r²SCAN+rVV10 gives Sr2Ag2SbP (space group P-6m2) (at 300 K) a κL along a of 1.8 W/m-K, a phonon thermal conductivity along b of 1.8 W/m-K and a lattice thermal conductivity along the c axis of 1.2 W/m-K.